With DFT (r2SCAN), we obtain for La5O2NS4 (#12) (evaluated at temperature T = 600 K) a κ-weighted median phonon group velocity for transport along the least conductive direction of 1.9 km/s and a median lifetime of the phonons responsible for heat conduction along the hardest heat-flow direction of 9.0 ps.

With DFT (r2SCAN), we obtain for Ca3In2P4 (Pnnm) (at 300 K) a κ-weighted median phonon group velocity for transport along the least conductive direction of 2.5 km/s and a median lifetime of the phonons responsible for heat conduction along the hardest heat-flow direction of 11 ps.

With r²SCAN+U, we obtain for CaFeGaO4 (Cmcm) (at 300 K) a median speed of heat-carrying phonons along the highest-κ direction of 3.3 km/s and a median phonon lifetime (heat-carrying modes, κ_max direction) of 8.8 ps.

With DFT (r2SCAN), we obtain for Ba2RhO3F (P4/nmm) (at 300 K) a κ-weighted median phonon group velocity for transport along the least conductive direction of 1.3 km/s and a median lifetime of the phonons responsible for heat conduction along the hardest heat-flow direction of 11 ps.

Calculations on caesium magnesium chloride (#194) (evaluated at temperature T = 300 K) with r²SCAN+rVV10 yield a κ-weighted median phonon group velocity for transport along the least conductive direction of 1.4 km/s and a median lifetime of the phonons responsible for heat conduction along the hardest heat-flow direction of 5.8 ps.

With DFT (r2SCAN), we obtain for LaBaON (#29) (evaluated at temperature T = 600 K) a κ-weighted median phonon group velocity for transport along the least conductive direction of 1.5 km/s and a median lifetime of the phonons responsible for heat conduction along the hardest heat-flow direction of 7.2 ps.

With DFT (r2SCAN), we obtain for ordered Sc2Se2.5S0.5 (#12) (evaluated at temperature T = 600 K) a median speed of heat-carrying phonons along the highest-κ direction of 1.7 km/s and a median phonon lifetime (heat-carrying modes, κ_max direction) of 4.9 ps.

Calculations on jeremejevite Al6B5O15F3 (evaluated at temperature T = 300 K) with DFT (r2SCAN) yield a κ-weighted median phonon group velocity for transport along the least conductive direction of 3.2 km/s and a median lifetime of the phonons responsible for heat conduction along the hardest heat-flow direction of 13 ps.

With DFT (r2SCAN), we obtain for La3SbO4Cl4 (#25) (evaluated at temperature T = 300 K) a κ-weighted median phonon group velocity for transport along the least conductive direction of 1.6 km/s and a median lifetime of the phonons responsible for heat conduction along the hardest heat-flow direction of 11 ps.

With DFT (r2SCAN), we obtain for CsK2ScP2O8 (#164) (evaluated at temperature T = 300 K) a median group velocity vg of the heat carriers of 2.5 km/s.

With r²SCAN+rVV10, we obtain for hafnium(IV) selenide (#166) (evaluated at temperature T = 300 K) a κ-weighted median phonon group velocity for transport along the least conductive direction of 1.5 km/s and a median lifetime of the phonons responsible for heat conduction along the hardest heat-flow direction of 67 ps.

With DFT (r2SCAN), we obtain for AlTa2C MAX phase (#194) (evaluated at temperature T = 300 K) a κ-weighted median phonon group velocity for transport along the least conductive direction of 2.1 km/s and a median lifetime of the phonons responsible for heat conduction along the hardest heat-flow direction of 53 ps.

With r²SCAN+rVV10, we obtain for ZnSr2SbP (#11) (evaluated at temperature T = 300 K) a κ-weighted median phonon group velocity for transport along the least conductive direction of 1.3 km/s and a median lifetime of the phonons responsible for heat conduction along the hardest heat-flow direction of 12 ps.

Calculations on Ga2BaTe2S2 (#66) (evaluated at temperature T = 600 K) with r²SCAN+rVV10 yield a median speed of heat-carrying phonons along the highest-κ direction of 1.4 km/s and a median phonon lifetime (heat-carrying modes, κ_max direction) of 3.2 ps.

With DFT (r2SCAN), we obtain for zeta-divanadium pentoxide (evaluated at temperature T = 300 K) a κ-weighted median phonon group velocity for transport along the least conductive direction of 2.2 km/s and a median lifetime of the phonons responsible for heat conduction along the hardest heat-flow direction of 16 ps.

Calculations on CrBeCs2S4 (#70) (evaluated at temperature T = 300 K) with r²SCAN+rVV10 yield a κ-weighted median phonon group velocity for transport along the least conductive direction of 1.1 km/s and a median lifetime of the phonons responsible for heat conduction along the hardest heat-flow direction of 9.4 ps.